We ran r2SCAN+rVV10 on AgIn₃P₂Se₂ [P4̄m2, #115] and found that its mean phonon frequency (Ag) is 74 cm-1, its mean phonon frequency (In) is 121 cm-1, its mean phonon frequency (P) is 292 cm-1 and its mean phonon frequency (Se) is 148 cm-1.
When RuAsTe [P21/c] is calculated with r2SCAN, the mean phonon frequency (Ru) is 202 cm-1, the mean phonon frequency (As) is 186 cm-1 and the mean phonon frequency (Te) is 162 cm-1.
When La₂CrO₂Se₂ [P1̄, #2] is calculated with r2SCAN, the mean phonon frequency (La) is 124 cm-1, the mean phonon frequency (Cr) is 183 cm-1, the mean phonon frequency (O) is 390 cm-1 and the mean phonon frequency (Se) is 119 cm-1.
We ran r2SCAN+rVV10 on KBiS2 [R-3m] and found that its mean phonon frequency (K) is 126 cm-1, its mean phonon frequency (Bi) is 74 cm-1 and its mean phonon frequency (S) is 189 cm-1.
We ran r2SCAN+U on CrZrSnO6 [P42nm] and found that its mean phonon frequency (Cr) is 321 cm-1, its mean phonon frequency (Zr) is 199 cm-1, its mean phonon frequency (Sn) is 201 cm-1 and its mean phonon frequency (O) is 438 cm-1.
We ran r2SCAN on PrCo₂Ge₂ [I4/mmm, #139] and found that its mean phonon frequency (Pr) is 110 cm-1, its mean phonon frequency (Co) is 197 cm-1 and its mean phonon frequency (Ge) is 185 cm-1.
When MnGa₂AlS₆ [C2/c, #15] is calculated with r2SCAN, the mean phonon frequency is 234 cm-1, the Debye temperature of the mean phonon frequency is 449 K, the widest phonon gap is 0 cm-1, the zero point energy is 43.5 meV/atom and the isochoric specific heat at 298 K is 0.534 J/(g K).
When RhSeF [C2/m] is calculated with r2SCAN+rVV10, the mean phonon frequency (Rh) is 202 cm-1, the mean phonon frequency (Se) is 198 cm-1 and the mean phonon frequency (F) is 271 cm-1.
Measurements on SnTe (cubic, Fm-3m) find a Debye temperature of 140 K. When SnTe [R3m] is calculated with r2SCAN+rVV10, the mean phonon frequency is 79 cm-1, the Debye temperature of the mean phonon frequency is 151 K, the widest phonon gap is 0 cm-1, the zero point energy is 14.7 meV/atom and the isochoric specific heat at 298 K is 0.200 J/(g K).
We ran r2SCAN on BaIn₂F₈ [C2/m, #12] and found that its mean phonon frequency (Ba) is 108 cm-1, its mean phonon frequency (In) is 175 cm-1 and its mean phonon frequency (F) is 292 cm-1.
We ran r2SCAN+rVV10 on GeSb₂Se₄ [R3m, #160] and found that its mean phonon frequency (Ge) is 122 cm-1, its mean phonon frequency (Sb) is 94 cm-1 and its mean phonon frequency (Se) is 116 cm-1.
When NaGaSi₂O₆ clinopyroxene is calculated with r2SCAN, the mean phonon frequency (Na) is 205 cm-1, the mean phonon frequency (Ga) is 232 cm-1, the mean phonon frequency (Si) is 596 cm-1 and the mean phonon frequency (O) is 524 cm-1.
We ran r2SCAN on La2Be2O5 [C2/c] and found that its mean phonon frequency (La) is 135 cm-1, its mean phonon frequency (Be) is 662 cm-1 and its mean phonon frequency (O) is 415 cm-1.
When BaSn₄(PO₄)₆ [R3̄, #148] is calculated with r2SCAN, the mean phonon frequency (Ba) is 96 cm-1, the mean phonon frequency (Sn) is 214 cm-1, the mean phonon frequency (P) is 656 cm-1 and the mean phonon frequency (O) is 516 cm-1.
We ran r2SCAN+U on MgNiO₃ [R3̄, #148] and found that its mean phonon frequency (Mg) is 335 cm-1, its mean phonon frequency (Ni) is 370 cm-1 and its mean phonon frequency (O) is 499 cm-1.
We ran r2SCAN+rVV10 on BiCuP₂Se₆ [R3̄, #148] and found that its mean phonon frequency (Bi) is 75 cm-1, its mean phonon frequency (Cu) is 116 cm-1, its mean phonon frequency (P) is 362 cm-1 and its mean phonon frequency (Se) is 136 cm-1.
We ran r2SCAN on Ca₂HfO₄ [Pbam, #55] and found that its mean phonon frequency (Ca) is 240 cm-1, its mean phonon frequency (Hf) is 155 cm-1 and its mean phonon frequency (O) is 414 cm-1.
When NaAg(NO₂)₂ (sodium silver nitrite) [Fdd2, #43] is calculated with r2SCAN, the mean phonon frequency (Na) is 172 cm-1, the mean phonon frequency (Ag) is 74 cm-1, the mean phonon frequency (N) is 677 cm-1 and the mean phonon frequency (O) is 417 cm-1.
We ran r2SCAN on B8 aluminium arsenide and found that its mean phonon frequency (Al) is 221 cm-1 and its mean phonon frequency (As) is 156 cm-1.
We ran r2SCAN+U on monoclinic vanadium trioxide and found that its mean phonon frequency (V) is 287 cm-1 and its mean phonon frequency (O) is 456 cm-1.
When Sr₂CoN₂ [I4/mmm, #139] is calculated with r2SCAN, the mean phonon frequency (Sr) is 133 cm-1, the mean phonon frequency (Co) is 202 cm-1 and the mean phonon frequency (N) is 400 cm-1.
When AgScCr₂O₈ [I4̄m2, #119] is calculated with r2SCAN, the mean phonon frequency (Ag) is 109 cm-1, the mean phonon frequency (Sc) is 202 cm-1, the mean phonon frequency (Cr) is 435 cm-1 and the mean phonon frequency (O) is 420 cm-1.
When Ba₂CoInO₅ [P2₁, #4] is calculated with r2SCAN+U, the mean phonon frequency (Ba) is 106 cm-1, the mean phonon frequency (Co) is 234 cm-1, the mean phonon frequency (In) is 159 cm-1 and the mean phonon frequency (O) is 356 cm-1.
We ran r2SCAN+U on Tl₂Nb₆VCl₁₈ [R3̄, #148] and found that its mean phonon frequency (Tl) is 30 cm-1, its mean phonon frequency (Nb) is 213 cm-1, its mean phonon frequency (V) is 172 cm-1 and its mean phonon frequency (Cl) is 199 cm-1.